Computed values

[r2SCAN+rVV10] dipotassium tritelluride [#62]: energy above the hull (EAH) = 0.0 meV per atom, E_coh per atom = 2.73 eV/atom, theoretical density = 4.16 g/cm3, formation energy with SOC = -0.855 eV/atom
[r2SCAN+rVV10] Y2Ag2Te3S [#8]: energy above the hull (EAH) = 49 meV per atom, E_coh per atom = 4.39 eV/atom, theoretical density = 6.17 g/cm3, formation energy with SOC = -1.182 eV/atom
[r2SCAN+rVV10] Hg2NpO4 [#2]: energy above the hull (EAH) = 14 meV per atom, E_coh per atom = 4.37 eV/atom, theoretical density = 10.1 g/cm3, formation energy with SOC = -1.861 eV/atom
[r2SCAN+rVV10] Ba2MnGaS5 [#36]: energy above the hull (EAH) = 78 meV per atom, E_coh per atom = 4.50 eV/atom, theoretical density = 4.24 g/cm3
[r2SCAN+rVV10] C12H8F6O3 [P-1]: energy above the hull (EAH) = 282 meV per atom, E_coh per atom = 4.99 eV/atom, theoretical density = 1.87 g/cm3
[r2SCAN+U] Fe3CrSb2(PO4)6 [R3]: energy above the hull (EAH) = 41 meV per atom, theoretical density = 3.65 g/cm3, formation energy with SOC = -2.175 eV/atom